First-principles data

[r²SCAN+rVV10] AlSr3P3 (No. 62), T/K = 600: lattice thermal conductivity within one 100 nm grain (a) = 0.74 W/(m K), lattice thermal conductivity within one 100 nm grain (b) = 1.8 W/(m K), lattice thermal conductivity within one 100 nm grain (c) = 0.84 W/(m K)
[r2SCAN] Y2BaSi3O10 (No. 11), T/K = 300: lattice thermal conductivity within one 100 nm grain (a) = 2.2 W/(m K), lattice thermal conductivity within one 100 nm grain (b) = 2.1 W/(m K), lattice thermal conductivity within one 100 nm grain (c) = 2.7 W/(m K)
[r2SCAN] SrGeSeO6 (P312), at 600 K: lattice thermal conductivity within one 100 nm grain (a) = 5.3 W/(m K), lattice thermal conductivity within one 100 nm grain (b) = 5.3 W/(m K), lattice thermal conductivity within one 100 nm grain (c) = 2.4 W/(m K)
[r²SCAN+U] SnNiZnO4 (No. 74), T/K = 300: lattice thermal conductivity within one 100 nm grain (a) = 8.2 W/(m K), lattice thermal conductivity within one 100 nm grain (b) = 12 W/(m K), lattice thermal conductivity within one 100 nm grain (c) = 8.5 W/(m K)
[r2SCAN] SnBe2SiP4 (No. 82), T/K = 600: lattice thermal conductivity within one 100 nm grain (a) = 8.1 W/(m K), lattice thermal conductivity within one 100 nm grain (b) = 8.1 W/(m K), lattice thermal conductivity within one 100 nm grain (c) = 6.2 W/(m K)
[r²SCAN+rVV10] Y2LaCs3S6 (No. 12), T/K = 300: lattice thermal conductivity within one 100 nm grain (a) = 2.1 W/(m K), lattice thermal conductivity within one 100 nm grain (b) = 2.0 W/(m K), lattice thermal conductivity within one 100 nm grain (c) = 1.3 W/(m K)
[r²SCAN+rVV10] ordered GaSe0.5S0.5 (No. 164), T/K = 300: lattice thermal conductivity within one 100 nm grain (a) = 13 W/(m K), lattice thermal conductivity within one 100 nm grain (b) = 13 W/(m K), lattice thermal conductivity within one 100 nm grain (c) = 0.68 W/(m K)
[r²SCAN+U] TaRhNiO6 (No. 102), T/K = 300: lattice thermal conductivity within one 100 nm grain (a) = 3.8 W/(m K), lattice thermal conductivity within one 100 nm grain (b) = 3.8 W/(m K), lattice thermal conductivity within one 100 nm grain (c) = 3.6 W/(m K)
[r2SCAN] Ti3Cu2O8 (No. 12), T/K = 300: lattice thermal conductivity within one 100 nm grain (a) = 1.9 W/(m K), lattice thermal conductivity within one 100 nm grain (b) = 3.0 W/(m K), lattice thermal conductivity within one 100 nm grain (c) = 2.7 W/(m K)
[r²SCAN+U] CrZnAgF6 (No. 163), T/K = 300: lattice thermal conductivity within one 100 nm grain (a) = 1.8 W/(m K), lattice thermal conductivity within one 100 nm grain (b) = 1.8 W/(m K), lattice thermal conductivity within one 100 nm grain (c) = 0.87 W/(m K)
[r2SCAN] HgCu2SiSe3S (No. 8), T/K = 300: lattice thermal conductivity within one 100 nm grain (a) = 0.88 W/(m K), lattice thermal conductivity within one 100 nm grain (b) = 0.86 W/(m K), lattice thermal conductivity within one 100 nm grain (c) = 0.75 W/(m K)
[r2SCAN] YKSiS4 (No. 4), T/K = 300: lattice thermal conductivity within one 100 nm grain (a) = 1.2 W/(m K), lattice thermal conductivity within one 100 nm grain (b) = 1.2 W/(m K), lattice thermal conductivity within one 100 nm grain (c) = 0.52 W/(m K)